Computed values

r2SCAN+rVV10 run on LiBiP₂Se₆ [R3̄] finished: volume of the unit cell (hexagonal axes) = 1520 Å³, number of formula units Z = 6, volume per atom = 25.34 Å³
r2SCAN+rVV10 run on cubic BAs [F4̄3m] finished: unit-cell volume = 108.9 Å³, number of atoms in the cell = 8
r2SCAN meta-GGA run on Ca₄Mg₃In [R3̄m] finished: cell volume V (hexagonal axes, 24 atoms) = 725.8 Å³
SevenNet-0 (machine-learned potential) run on ZnBi2TiO6 [P4mm] finished: cell volume V (10 atoms) = 141.0 Å³, volume per atom = 14.10 Å³